Task: estimate the r2SCAN with HSE06 band edges result for a Eu-for-Li substitution in lithium tantalum niobium oxide Li₄Ta₃NbO₁₂ (#146) (Wyckoff 3a (0, 0, 0), at the chemical potential limit that most favors the defect) (remark: further charges may be stable).
Answer: formation energy ΔE_f with the Fermi level at the center of the bandgap -0.61 eV

Q: What does r2SCAN+rVV10 with HSE06 band edges give for a vacancy on the Ga sublattice in indium gallium arsenide InGa₂As₃ (#9) (Wyckoff 4a (0.5, 0.25, -0.0), at the chemical potential limit that most favors the defect)?
A: The formation energy ΔE_f with the Fermi level at the center of the bandgap is 2.24 eV.

Q: What does r2SCAN with HSE06 band edges give for a H interstitial in lutetium titanium oxide Lu₂Ti₄O₁₁ (#15) (in the growth limit that most favours this defect) (remark: further charges may be stable)?
A: The formation energy ΔE_f with the Fermi level at the center of the bandgap is -0.19 eV.

Q: What does r2SCAN with HSE06 band edges give for a Se-on-S antisite defect in Mg₆S₅Se (#12) (4g (0, 0.33, 0), in the defect's most favourable growth limit)?
A: The formation energy ΔE_f with the Fermi level at the center of the bandgap is 0.03 eV.